With MACE-MPA-0 (machine-learned potential), we obtain for Hf3Zr5N8 (P3m1) a cell volume of 192.7 Å³, a number of formula units Z of 1 and a volume per atom of 12.04 Å³.

With DFT-PBEsol, we obtain for CsWO3(OH) (P2_1/c, monoclinic) a unit cell volume (Z = 4) of 406.8 Å³.

With DFT (LDA), we obtain for MoAu (Cmme, orthorhombic) a unit cell volume of 127.7 Å³ and a number of formula units Z of 4.

Calculations on EuAgAl3 (I4mm, tetragonal) with HSEsol yield a unit-cell volume of 208.2 Å³, a number of atoms in the cell of 10 and a volume per atom of 20.82 Å³.